1. rhombohedral In3GaP3As (space group R3m, #160): r2SCAN+D3(BJ)-ATM unit cell volume (hexagonal axes, 24 atoms) 594.0 Å³
2. trigonal TiNb3Cu6Al2 (space group P-3m1, #164): GGA-PBEsol cell volume V (12 atoms) 167.6 Å³
3. trigonal Ca2VI6 (space group P-31m, #162): PET-OMat-S+D3(BJ) (machine-learned potential) unit-cell volume (Z = 1) 328.9 Å³
4. trigonal K3Ta2NbO9 (space group P-3m1, #164): r²SCAN conventional cell volume (15 atoms) 190.9 Å³, volume per atom 12.73 Å³
5. In2GaSb3 (space group I-4m2): MACE-MPA-0 (machine-learned potential) unit cell volume 407.0 Å³, number of atoms in the cell 12
6. orthorhombic Y2OsB6 (space group Pbam, #55): r²SCAN volume of the conventional unit cell 385.9 Å³, number of atoms in the cell 36
7. δ-uranyl oxide: MACE-MPA-0 (machine-learned potential) unit-cell volume 73.19 Å³, number of atoms in the cell 4
8. cubic LiZrPtTl (space group F-43m, #216): r²SCAN unit cell volume (16 atoms) 281.3 Å³
9. Al5N2P3 (space group Imm2): GGA-PBEsol cell volume V (20 atoms) 312.3 Å³, volume per atom 15.61 Å³
10. monoclinic MnReO5 (space group C2/c, #15): r²SCAN unit cell volume (Z = 4) 417.5 Å³, volume per atom 14.91 Å³
11. orthorhombic Sr2Bi2O5 (space group Pnma, #62): RPBE (remark: it relaxed far from the starting structure) cell volume 923.8 Å³, number of formula units Z 4, volume per atom 25.66 Å³
12. CoAs2 (space group P21/c): GGA-PBE unit cell volume 187.9 Å³, number of formula units Z 4
13. tetragonal V6Cr3MoAl2 (space group I4mm, #107): GGA-PBEsol cell volume V (Z = 2) 312.5 Å³
14. GaAl2BN4 (space group Pm): MACE-MPA-0+D3(BJ) (machine-learned potential) cell volume 75.68 Å³, number of atoms in the cell 8, volume per atom 9.460 Å³
15. monoclinic Na2CuNiF6 (space group P21/c, #14): r²SCAN conventional cell volume 227.0 Å³, number of atoms in the cell 20, volume per atom 11.35 Å³
16. R8 elemental silicon (space group R-3, #148): r²SCAN unit-cell volume (hexagonal axes, 24 atoms) 436.3 Å³